Computed values

YAlSi (I4$_1$md, #109) was studied in DFT (r2SCAN), where its V$_{zz}$(Y) equals -1.02 ×10²¹ V/m², its asymmetry parameter η of the Y EFG tensor equals 0.53, its V$_{zz}$(Al) equals 0.38 ×10²¹ V/m², its asymmetry parameter η of the Al EFG tensor equals 0.29, its modulus of the aluminum nuclear quadrupole coupling e²Qq/h equals 1.34 MHz and its maximum aluminum nuclear quadrupole resonance (NQR) frequency equals 0.397 MHz.
Cs$_3$AlSb$_2$ (Ibam, #72) was studied in r2SCAN+rVV10, where its V$_{zz}$(Al) equals -0.21 ×10²¹ V/m², its asymmetry parameter η of the Al EFG tensor equals 0.53, its modulus of the aluminum nuclear quadrupole coupling e²Qq/h equals 0.750 MHz, its maximum aluminum nuclear quadrupole resonance (NQR) frequency equals 0.215 MHz, its V$_{zz}$(Sb) equals -18.4 ×10²¹ V/m² and its asymmetry parameter η of the Sb EFG tensor equals 0.31.
LaCuAsO (P4/nmm, #129) was studied in DFT (r2SCAN), where its V$_{zz}$(La) equals 7.69 ×10²¹ V/m², its asymmetry parameter η of the La EFG tensor equals 0.00, its modulus of the lanthanum nuclear quadrupole coupling e²Qq/h equals 38.3 MHz, its maximum lanthanum nuclear quadrupole resonance (NQR) frequency equals 8.20 MHz, its V$_{zz}$(Cu) equals 0.60 ×10²¹ V/m² and its asymmetry parameter η of the Cu EFG tensor equals 0.00.
Ba6Rh2IBr3 (C2/m) was studied in r2SCAN+rVV10, where its V$_{zz}$(Rh) equals 7.43 ×10²¹ V/m², its asymmetry parameter η of the Rh EFG tensor equals 0.50, its V$_{zz}$(I) equals 4.96 ×10²¹ V/m², its asymmetry parameter η of the I EFG tensor equals 0.26, its modulus of the iodine nuclear quadrupole coupling e²Qq/h equals 82.6 MHz and its maximum iodine nuclear quadrupole resonance (NQR) frequency equals 24.4 MHz.
Within DFT (r2SCAN), Mg6CrS8 (Fm-3m) is found to have a V$_{zz}$(Mg) of -0.12 ×10²¹ V/m², an asymmetry parameter η of the Mg EFG tensor of 0.12, a modulus of the magnesium nuclear quadrupole coupling e²Qq/h of 0.577 MHz, a maximum magnesium nuclear quadrupole resonance (NQR) frequency of 0.173 MHz and a V$_{zz}$(Cr) of 0.00 ×10²¹ V/m².
Within DFT (r2SCAN), Ca$_2$AgGeSi$_2$ (Fmmm, #69) is found to have a V$_{zz}$(Ag) of 13.3 ×10²¹ V/m², an asymmetry parameter η of the Ag EFG tensor of 0.32, a V$_{zz}$(Ge) of 4.28 ×10²¹ V/m², an asymmetry parameter η of the Ge EFG tensor of 0.28, a modulus of the germanium nuclear quadrupole coupling e²Qq/h of 20.3 MHz and a maximum germanium nuclear quadrupole resonance (NQR) frequency of 3.36 MHz.
Within r2SCAN+U+rVV10, RbTlMnCl$_4$ (P2$_1$/m, #11) is found to have a V$_{zz}$(Mn) of -1.68 ×10²¹ V/m², an asymmetry parameter η of the Mn EFG tensor of 0.18, a modulus of the manganese nuclear quadrupole coupling e²Qq/h of 13.4 MHz and a maximum manganese nuclear quadrupole resonance (NQR) frequency of 3.99 MHz.
Rb$_3$AcSb$_2$O$_6$ (P$\bar{3}$m1, #164) was studied in DFT (r2SCAN), where its V$_{zz}$(Ac) equals -8.54 ×10²¹ V/m², its asymmetry parameter η of the Ac EFG tensor equals 0.00, its V$_{zz}$(Sb) equals -30.6 ×10²¹ V/m², its asymmetry parameter η of the Sb EFG tensor equals 0.00, its modulus of the antimony nuclear quadrupole coupling e²Qq/h equals 402 MHz and its maximum antimony nuclear quadrupole resonance (NQR) frequency equals 120 MHz.
Tl$_2$SeBr$_2$Cl$_4$ (I4/mmm, #139) was studied in r2SCAN+rVV10, where its V$_{zz}$(Tl) equals 3.08 ×10²¹ V/m², its asymmetry parameter η of the Tl EFG tensor equals 0.00, its V$_{zz}$(Se) equals -7.30 ×10²¹ V/m², its asymmetry parameter η of the Se EFG tensor equals 0.00, its V$_{zz}$(Br) equals 42.5 ×10²¹ V/m² and its asymmetry parameter η of the Br EFG tensor equals 0.00.
C$_{16}$H$_{12}$N$_4$O$_4$Zn (C2/c, #15) was studied in r2SCAN+rVV10, where its V$_{zz}$(Zn) equals 1.57 ×10²¹ V/m², its asymmetry parameter η of the Zn EFG tensor equals 0.76, its modulus of the zinc nuclear quadrupole coupling e²Qq/h equals 4.64 MHz and its maximum zinc nuclear quadrupole resonance (NQR) frequency equals 1.28 MHz.
Within DFT (r2SCAN), VFe$_2$Co (P4/mmm, #123) is found to have a V$_{zz}$(Co) of 0.95 ×10²¹ V/m², an asymmetry parameter η of the Co EFG tensor of 0.00, a modulus of the cobalt nuclear quadrupole coupling e²Qq/h of 9.61 MHz and a maximum cobalt nuclear quadrupole resonance (NQR) frequency of 2.06 MHz.
Mg$_2$FeGe$_2$ (C2/m, #12) was studied in DFT (r2SCAN), where its V$_{zz}$(Fe) equals -3.13 ×10²¹ V/m² and its asymmetry parameter η of the Fe EFG tensor equals 0.68.